Simulation summary

crystal; symmetry; theory; volume of the unit cell (hexagonal axes) [Å³]; number of formula units Z; volume per atom [Å³]
NpIr2; R-3m, #166; PET-OMat-S (machine-learned potential); 322.4; 6; 17.91